crystal	space group	system	theory	result
ordered Ta0.5Nb0.5As	Pc	-	rev-vdW-DF2	theoretical bandgap energy 0.0 eV
Pd5Si3	Pnma	no spin	DFT (r2SCAN)	theoretical bandgap energy 0.0 eV
TaAlMg2N4	Pmn2_1	at 300 K	DFT (r2SCAN)	ω at 50% κ_ph accumulation (100 nm grains) 109 1/cm; ω at 90% κ_ph accumulation (100 nm grains) 310 1/cm
Sn2Co2NbTa	Pm	-	r2SCAN shifted to the HSE06 gap	theoretical offset of the absorption onset above the band gap 0.43 eV; photon energy hν at the 10 per micron onset of direct absorption 2.12 eV; direct-transition absorption coefficient α(589 nm) 9.1 per μm; ideal solar conversion efficiency of a 0.5 micron thick PV cell without phonon-assisted absorption 18.7 %